Computed values

crystal; space group; method; result
CaCo5O10 (calcium cobalt oxide); P-1; r2SCAN+U; "volume of the conventional unit cell 186.1 Å³; number of formula units Z 1; volume per atom 11.63 Å³"
PbTiCl6 (lead titanium chloride); R3; rev-vdW-DF2; "volume of the conventional unit cell (hexagonal axes) 659.8 Å³; number of atoms in the cell 24"
CuIn2AsTe2; I-4m2; r2SCAN+rVV10; "volume of the conventional unit cell (12 atoms) 352.1 Å³; volume per atom 29.34 Å³"
HfSnGe2O8; P2/m; r2SCAN; "volume of the conventional unit cell 129.7 Å³; number of formula units Z 1"
Li2Rh intermetallic; Fm-3m; r2SCAN; "volume of the conventional unit cell 189.2 Å³; number of atoms in the cell 12"
Ce2Co5P3; P4mm; r2SCAN; "volume of the conventional unit cell 144.5 Å³; number of atoms in the cell 10"
SrPbCu2O2S2; P3m1; rVV10; "volume of the conventional unit cell 150.9 Å³; number of atoms in the cell 8; volume per atom 18.87 Å³"
MgZnSeS; P3m1; r2SCAN+rVV10; volume of the conventional unit cell (4 atoms) 90.20 Å³
Na2InPb intermetallic; F-43m; LDA; "volume of the conventional unit cell 403.9 Å³; number of atoms in the cell 16"
SrZn(CO3)2; R-3; r2SCAN+rVV10; volume of the conventional unit cell (hexagonal axes, 30 atoms) 342.0 Å³
GaBP2; P-4m2; PET-OMat-S (machine-learned potential); volume of the conventional unit cell (4 atoms) 63.68 Å³
Ba2ScNbO6; P4/mmm; SCAN; "volume of the conventional unit cell (Z = 1) 141.4 Å³; volume per atom 14.14 Å³"
Pt4Cd2InGa intermetallic; P4/mmm; BEEF-vdW; "volume of the conventional unit cell (16 atoms) 279.8 Å³; volume per atom 17.49 Å³"
Rb2NiO2; I4/mmm; r2SCAN+U; "volume of the conventional unit cell (Z = 2) 225.9 Å³; volume per atom 22.59 Å³"
BaAuGaGe2 (barium gold gallium germanide); I-4m2; PBEsol; volume of the conventional unit cell (10 atoms) 221.0 Å³
AlB2-type HfB2; P6/mmm; r2SCAN+rVV10; "volume of the conventional unit cell 29.49 Å³; number of formula units Z 1"